DFT results

Formula, Symmetry, Functional, Result
lanthanum potassium sulfide (La5KS8), No. 82, PBEsol, cell volume (Z = 2) 652.4 Å³
yttrium thallium sulfide (Y4TlS2), No. 63, r²SCAN, cell volume 703.4 Å³; number of atoms in the cell 28; volume per atom 25.12 Å³